First-principles data

| Compound | Symmetry | Functional | rms Fermi velocity [×10⁶ m/s] | Logarithmic moment ωln of the Eliashberg function [meV] | Coupling-weighted RMS phonon energy [meV] | EPC constant λ × second moment of the phonon energy ⟨ω²⟩ [meV²] | Energy below which phonons contribute 50% of the EPC constant λ [meV] | Highest phonon energy ħω_max [meV] |
|---|---|---|---|---|---|---|---|---|
| RhBe | Pm-3m | DFT (r2SCAN) | 0.71 | 22 | 29 | 310 | 20 | 57 |
| ThNiIn | No. 189 | PBEsol with spin–orbit coupling | 0.32 | 9.7 | 12 | 56 | 10 | 28 |
| BaIrP | P213 | PBEsol with spin–orbit coupling | 0.33 | 16 | 24 | 210 | 15 | 48 |
| Pt2Sn3 | P63/mmc | DFT (r2SCAN) | 0.94 | 8.4 | 11 | 53 | 8.2 | 23 |
| Sn4P3 | R-3m | DFT (r2SCAN) | 0.87 | 16 | 20 | 180 | 20 | 31 |
| Ca2IrAl3 | No. 194 | DFT (r2SCAN) | 0.42 | 21 | 24 | 250 | 22 | 49 |
| LaPd2Al3 | No. 191 | DFT (r2SCAN) | 0.71 | 16 | 20 | 170 | 14 | 50 |